First-principles data

According to HISS, the (100) face of S2SnSr [Pmn2_1] (8.3 Å thick layer) (remark: doubtful: it includes the strain energy of another functional's geometry) has a surface energy of 0.32 J/m2.
At the r2SCAN level, HgCo(SeCN)4 [I-4] shows a gap slope with pressure of 8.2 meV/GPa, a calculated gap slope with log volume of -0.07 eV, a calculated least direct gap slope with log volume of 0.26 eV, a log moment slope with log volume of 0.00 and a hydrostatic bulk modulus of 8.2 GPa.
At the r2SCAN+rVV10 level, the (100) surface of LaCuSb2 [P4/nmm] (ending in LaCuSb2 over LaCuSb2) shows an outer atoms move out from slab middle (La) of -0.15 Å and an outer atoms move out from slab middle (Cu) of -0.49 Å.
At the HSE06 with spin–orbit coupling level, hole carriers in GaN4PZn2 [I-4] shows a highest power factor over relaxation time (300 K) of 19 ×10¹⁰ W/(m K² s), a highest power factor over relaxation time (600 K) of 57 ×10¹⁰ W/(m K² s) and a highest power factor over relaxation time (900 K) of 81 ×10¹⁰ W/(m K² s).
According to r2SCAN, the (203) face of N3Sc3Zr [C2/m] has a surface energy of 1.68 J/m2.
According to r2SCAN with spin–orbit coupling, conduction electrons in F2O3Sr2Ti [P4/nmm] has a Seebeck coefficient at 900 K (doping 1e+18 per cm³) of -647 μV/K, a Seebeck coefficient at 900 K (doping 1e+19 per cm³) of -449 μV/K, a Seebeck coefficient at 900 K (doping 1e+20 per cm³) of -251 μV/K and a Seebeck coefficient at 900 K (doping 1e+21 per cm³) of -69 μV/K.
At the r2SCAN level, a Nb dopant on a vanadium site (site 1 of 2) in BaO6V2 [C222] (substituted fraction x = 1/6) shows a calculated widest gap near the Fermi level of 3.141 eV and a calculated gap between filled and empty levels of 3.141 eV.
At the r2SCAN level, Ge2O7Si2 [C2/c] shows a bulk modulus of 26 GPa.
According to r2SCAN, KGd2CuS4 [Cmcm] has a bulk modulus of 56 GPa.
At the RPA+ on r2SCAN's orbitals level, S_i diffusion in diamond-cubic Ge (neutral charge state) shows a migration barrier (in all three dimensions) of 1.44 eV.
According to r2SCAN, CrB2 on 3C-SiC(001) has an interface energy of 1.80 J/m².
According to r2SCAN, a-Zr57Si35Al8 (remark: a learned potential made the glass) has a density of 5.530 g/cm³ and a formation energy of -0.596 eV/atom.
At the r2SCAN with HSE06 band edges level, a B dopant on a Zr site in HfO4Zr [P2_1] (at the defect's most favorable μ limit) shows a formation energy with Fermi level at valence band top (charge +3) of 0.49 eV and a formation energy with Fermi level at valence band top (charge +1) of 2.68 eV.
At the r2SCAN with HSE06 band edges level, Zr on Y's site in YF3 [P-3c1] (in the growth that favours it most) shows a formation energy with Fermi level in mid gap of -1.04 eV.
According to r2SCAN, Ba2IrO6Sc [Fm-3m] has a states at the Fermi level of 0.28 per eV per atom.
According to r2SCAN+rVV10, A7 P [R-3m] has a field gradient Vzz (P) of -2.84 ×10²¹ V/m² and a field gradient's asymmetry (P) of 0.00.